Calculated properties

Ti₃O₅ (space group C2/m, #12)
functional: PBE
cell volume (Z = 4): 353.0 Å³

LiMgLaPd₂ (space group F222, #22)
functional: HSE03
cell volume V: 411.9 Å³
number of formula units Z: 4

AlB₅N₅P (space group Amm2, #38)
functional: GFN1-xTB (tight binding)
unit cell volume (24 atoms): 262.8 Å³
volume per atom: 10.95 Å³

KGeO₆I (space group P312, #149)
functional: HSE06
unit-cell volume: 133.1 Å³
number of formula units Z: 1

MoFeIr2 (space group P4/mmm)
functional: optPBE-vdW
volume of the unit cell: 55.65 Å³
number of atoms in the cell: 4

LaN (space group R3m, #160)
functional: BEEF-vdW
unit cell volume (hexagonal axes, Z = 3): 113.9 Å³
volume per atom: 18.99 Å³

Sr₅Ge₂Te₂ (space group Cmce, #64)
functional: r²SCAN+rVV10
unit cell volume: 1175 Å³
number of formula units Z: 4

K₂Ta₃Cl₉ (space group C2/m, #12)
functional: r²SCAN
unit cell volume (Z = 4): 1454 Å³

(PH2Cl)(PCl3)(POCl3)·H2O (space group P1)
functional: r²SCAN+D4
cell volume: 362.4 Å³
number of formula units Z: 1

Mg2CdHgSe4 (space group I-4)
functional: PET-OMAD-S (machine-learned potential)
unit cell volume: 436.1 Å³
number of formula units Z: 2

AgAl7 (space group Fm-3m)
functional: r²SCAN
unit cell volume (32 atoms): 515.9 Å³

Hf₃Ti₃In₂ (space group Immm, #71)
functional: r²SCAN
unit-cell volume: 324.8 Å³
number of formula units Z: 2

Ba₂Mg₃In₅ (space group P-4m2, #115)
functional: r²SCAN
volume of the conventional unit cell (10 atoms): 297.3 Å³

Pr₂Cr₂Si₄C (space group Cmmm, #65)
functional: PBE
cell volume V (18 atoms): 296.3 Å³

InLiO (space group C2/m, #12)
functional: PBE
cell volume (24 atoms): 435.4 Å³

Cs₂Ca₂NpO₆ (space group C2/m, #12)
functional: r²SCAN+U
unit cell volume: 431.9 Å³
number of formula units Z: 2
volume per atom: 19.63 Å³